Formula	Symmetry	Theory	Result
barium carbonate	R3m	GGA-PBEsol	volume of the unit cell (hexagonal axes) 221.2 Å³; number of formula units Z 3; volume per atom 14.75 Å³
MnCoPtSi	F-43m	r²SCAN	volume of the unit cell 208.3 Å³; number of formula units Z 4
Cu₂NiBi	Fm-3m	GGA-PBEsol	volume of the unit cell (Z = 4) 238.5 Å³; volume per atom 14.91 Å³
Pb₇O₄(BO₃)Br₃	C2/c	r2SCAN+D3	volume of the unit cell 3053 Å³; number of atoms in the cell 144
Nb₃SnS₈	P-3m1	rVV10	volume of the unit cell 259.8 Å³; number of atoms in the cell 12
AlGaN2	Pmn21	MS-B86bl	volume of the unit cell 88.12 Å³; number of atoms in the cell 8
dehydroxylated pyrophyllite (Al₂Si₄O₁₁)	P-1	r2SCAN+D3(BJ)	volume of the unit cell 216.8 Å³; number of formula units Z 1
gold monoiodide	P4₂/ncm	PET-MAD-S 1.6+D3(BJ) (machine-learned potential)	volume of the unit cell (8 atoms) 252.8 Å³
Y2MnPt4As3	P-4m2	SevenNet-l3i5 (machine-learned potential)	volume of the unit cell 189.5 Å³; number of atoms in the cell 10; volume per atom 18.95 Å³
NbAu	Pnma	HISS	volume of the unit cell 279.7 Å³; number of formula units Z 8; volume per atom 17.48 Å³
W7Ni	Im-3m	EAM (force field)	volume of the unit cell (Z = 2) 248.3 Å³
C₅H₅BrClN	Pca2₁	HSE06+D3(BJ)	volume of the unit cell 645.6 Å³; number of formula units Z 4; volume per atom 12.42 Å³
GeBr2	Pmn21	r2SCAN+rVV10	volume of the unit cell (Z = 2) 181.6 Å³
NaErPd₆O₈	Pm-3	r²SCAN	volume of the unit cell (Z = 1) 189.6 Å³; volume per atom 11.85 Å³
CuMn₂AlSe₄	P-4m2	GGA-PBE	volume of the unit cell 207.1 Å³; number of formula units Z 1
NbZr₅N₆	P4/mmm	HSE03+SOC	volume of the unit cell 140.0 Å³; number of formula units Z 1; volume per atom 11.66 Å³